InSe3 (space group P1); HSE06 with spin–orbit coupling; undoped Seebeck coefficient (900 K) -447 μV/K